compound, space group, method, remark, total magnetic moment [μB/formula unit]
RbLi11TaSb3S16, P-1, PBEsol, -, 0.00
LiMgCdF6, P42nm, r2SCAN, -, 1.00
HfVSe2Te2, P-6m2, optB88-vdW, another spin order may be lower, 1.10
WVS2Se2, P3m1, r2SCAN+D3(BJ), another spin order may be lower, 0.96
CsCo2TaS6, P-31m, r2SCAN, -, 0.00
Zr3Mo2Al3B, Cmcm, r2SCAN, the magnetic order is undecided, 0.64
Ba4Ag, P4/nbm, r2SCAN, -, 0.00
CeHf2N4, Pnma, r2SCAN, -, 0.00
Be5NiTe6, P4_2/mmc, r2SCAN, -, 0.00
MnFeCo3Ni3, P-4m2, PBE, another spin order may be lower, 11.83
BrF, Cc, r2SCAN+rVV10, -, 0.00
AcPdTeO6, P-31c, r2SCAN, -, 0.00